Q: What does r²SCAN give for PdAu2Sn2Sb2 (C2/m)?
A: The interband imaginary permittivity ε″ at 0.5 eV is 70, the interband imaginary permittivity ε″ at 0.75 eV is 55, the interband imaginary permittivity ε″ at 1 eV is 51, the interband imaginary permittivity ε″ at 1.25 eV is 39, the interband imaginary permittivity ε″ at 1.5 eV is 33 and the interband imaginary permittivity ε″ at 2 eV is 25.

Task: estimate the PET-OMAD-S (machine-learned potential) result for Sr2LuWO6 (C2/m) (shear strain of +2.25% between the [100] and [010] directions).
Answer: wavenumber of the lowest-lying optical phonon at the Brillouin zone centre (negative if imaginary) 46.30 cm-1

Task: estimate the r2SCAN with HSE06 band edges result for N on the Se site in ordered CuBSe0.5S1.5 (C2) (growth conditions giving the lowest defect formation energy).
Answer: defect formation energy of the 0 charge state for EF at the valence band edge 3.30 eV and defect formation energy of the -1 charge state for EF at the valence band edge 3.39 eV

Task: estimate the r2SCAN+rVV10 result for Cs2UO2Se2 (C2/m).
Answer: root mean square displacement (RMSD) of O along the crystallographic a axis at 298 K 0.113 Å, rms vibrational amplitude of O in the b direction at 298 K 0.133 Å, root mean square atomic displacement (O, ∥ c, 298 K) 0.149 Å, root mean square displacement (RMSD) of Se along the crystallographic a axis at 298 K 0.146 Å, rms vibrational amplitude of Se in the b direction at 298 K 0.106 Å and root mean square atomic displacement (Se, ∥ c, 298 K) 0.113 Å